Computed values

Crystal, Functional, Band offset CBM(PtSeTe) − CBM(MoSSe) [eV]
PtSeTe/MoSSe van der Waals heterostructure, r2SCAN+rVV10 with HSE06 band edges, -0.0955